| Compound | Space group | System | Theory | Remark | Formation energy from the elements [eV/atom] | expt. |
|---|---|---|---|---|---|---|
| tetragonal lutetium magnesium oxide (Lu2Mg5O8) | I4/mmm, no. 139 | - | DFT-r2SCAN | - | -3.08 | - |
| tetragonal Ni-Pt compound Ni3Pt | P4/mmm, no. 123 | - | DFT-r2SCAN | - | -0.02 | - |
| rhombohedral strontium nitride (Sr3N2) | R-3c, no. 167 | - | DFT-r2SCAN | - | -0.65 | Sr3N2 (phase not stated): formation enthalpy -93.4 kcal/mol (298 K) |
| tetragonal calcium cobalt germanide (CaCoGe3) | I4mm, no. 107 | - | DFT-r2SCAN | - | -0.35 | - |
| orthorhombic cesium rubidium telluride (CsRb5Te3) | Pnma, no. 62 | - | HSEsol | - | -1.12 | - |
| monoclinic C9H4I2OS2 | P21/c, no. 14 | - | r2SCAN+rVV10 | - | 0.10 | - |
| orthorhombic As2In3P2Sb | Amm2, no. 38 | - | DFT-r2SCAN | - | -0.11 | - |
| triclinic C4H20B4Cl2P2O6 | P-1, no. 2 | - | rVV10 | - | -0.78 | - |
| trigonal Ge2H6Ni | P-3m1, no. 164 | - | rVV10 | - | 0.44 | - |
| tetragonal Nb-W-Mo compound NbWMo | I4mm, no. 107 | - | DFT-r2SCAN | - | -0.09 | - |
| CrSi2-type Ge2Ta | - | - | OFR2 | - | -0.21 | - |
| Ta0.5Zr0.5Ir3 | Pm-3m, no. 221 | statistically disordered mixed crystal | DFT-r2SCAN | - | -0.79 | - |
| orthorhombic Y-Pt-Ag compound Y2PtAg | Pmc21, no. 26 | - | DFT-r2SCAN | - | -0.84 | - |
| trigonal magnesium lead tin sulfide (Mg2Pb3SnS6) | P3m1, no. 156 | - | DFT-HSE06 | doubtful: it includes the strain energy of another functional's geometry | -0.78 | - |
| Rb3MgPa3S8 | R-3m | - | r2SCAN+rVV10 | - | -1.74 | - |
| Mo2Rh3Ag3 | Amm2 | - | r2SCAN+SOC | - | 0.31 | - |
| K2Al2Po3Te | Fmm2 | - | DFT (LDA) | - | -0.67 | - |
| Sr2PdAlO6 | I4/m | - | DFT-r2SCAN | - | -2.23 | - |
| Sc3Zn2Al | P-3m1 | - | DFT-r2SCAN | - | -0.45 | - |
| rhombohedral N2O3Zr8 | R-3m, no. 166 | - | DFT-r2SCAN | - | -1.83 | - |
| trigonal AcHPdSb | P3m1, no. 156 | - | DFT-r2SCAN | - | -0.97 | - |
| PdGeS3 | Cmc21 | - | r2SCAN+rVV10 | - | -0.35 | - |
| Y2FeIr3P4 | P-4m2 | - | DFT-r2SCAN | - | -1.02 | - |
| rhombohedral GaInSTe | R3m, no. 160 | - | TM | doubtful: it includes the strain energy of another functional's geometry | -0.42 | - |